| formula | symmetry | method | result |
|---|---|---|---|
| Mg3NP | Pm-3m | DFT-PBEsol | volume of the conventional unit cell (Z = 1) 71.59 Å³ |
| PuTlNaBr6 | P-31c | r2SCAN+rVV10 | volume of the conventional unit cell 638.1 Å³; number of formula units Z 2; volume per atom 35.45 Å³ |